formula; symmetry; functional; result
Mg3RhAl3Si2; P-62m; DFT-r2SCAN; "Fermi-level DOS projected onto Rh 4d orbitals (per eV per Rh atom) 0.24; Fermi-level DOS projected onto Al 3p orbitals (per eV per Al atom) 0.41; Fermi-level DOS projected onto Si 3p orbitals (per eV per Si atom) 0.69"
Ti4FeRu5; P4/mmm; DFT-r2SCAN; "Fermi-level DOS projected onto Ti 3d orbitals (per eV per Ti atom) 0.22; Fermi-level DOS projected onto Fe 3d orbitals (per eV per Fe atom) 0.17; Fermi-level DOS projected onto Ru 4d orbitals (per eV per Ru atom) 0.18"
Ag4Mg3Ge; I4/mmm, No. 139; DFT-r2SCAN; "Fermi-level DOS projected onto Ag 4d orbitals (per eV per Ag atom) 0.030; Fermi-level DOS projected onto Ge 4s orbitals (per eV per Ge atom) 0.055; Fermi-level DOS projected onto Ge 4p orbitals (per eV per Ge atom) 0.47"
Pt5Sc; Cmmm, No. 65; DFT-r2SCAN; "Fermi-level DOS projected onto Sc 3d orbitals (per eV per Sc atom) 0.18; Fermi-level DOS projected onto Pt 5d orbitals (per eV per Pt atom) 1.01"